DFT results

Compound & Space group & Method & Result \\
\hline
yttrium oxide fluoride & P2$_{1}$/c & HSE06 & conventional cell volume 169.9 Å³; number of formula units Z 4 \\
CuPt & P4/mmm & HSE06 & cell volume 27.28 Å³; number of formula units Z 1 \\
Cu$_{10}$Fe$_{3}$Mn$_{2}$S$_{20}$Sn$_{5}$ & I222 & r2SCAN & unit cell volume (80 atoms) 1596 Å³ \\
C$_{3}$SeZr$_{4}$ & R$\bar{3}$m & PBEsol & unit cell volume (hexagonal axes) 346.6 Å³; number of atoms in the cell 24; volume per atom 14.44 Å³ \\
MgPbSn$_{2}$Te$_{4}$ & Cmmm & WC & volume of the unit cell (16 atoms) 484.0 Å³; volume per atom 30.25 Å³ \\
CsCl-type ruthenium monoaluminide & - & PBE & volume of the unit cell (2 atoms) 27.08 Å³ \\
S$_{2}$SeZn$_{3}$ & P3m1 & Stillinger-Weber (force field) & cell volume V (12 atoms) 250.5 Å³ \\
ZrGeTe4 & Cmc21 & r2SCAN & volume of the unit cell (Z = 4) 754.1 Å³; volume per atom 31.42 Å³ \\
Ge$_{2}$HfO$_{8}$Zr & P2 & PET-OMAD-S (machine-learned potential) & unit-cell volume 128.3 Å³; number of formula units Z 1 \\
Ga6As2PSb3 & P31m & PBE & cell volume 315.5 Å³; number of formula units Z 1 \\
CsNaIn2Si2 & P4mm & optB86b-vdW & unit cell volume 180.9 Å³; number of formula units Z 1; volume per atom 30.15 Å³ \\
O$_{40}$SeSi$_{7}$Sr$_{24}$ & P2 & r2SCAN & volume of the conventional unit cell 1061 Å³; number of formula units Z 1; volume per atom 14.73 Å³ \\
CdCuO$_{2}$ & P4/mmm & PBEsol & unit cell volume (4 atoms) 45.67 Å³; volume per atom 11.42 Å³ \\
Al$_{8}$Nb$_{2}$TaTi & Cm & PBEsol & volume of the conventional unit cell 379.1 Å³; number of atoms in the cell 24 \\
Heusler Ag$_{2}$InSc & - & r2SCAN+rVV10 & cell volume V (16 atoms) 301.9 Å³ \\
dicopper sulfide & Pn$\bar{3}$m & r2SCAN & unit cell volume (6 atoms) 118.3 Å³ \\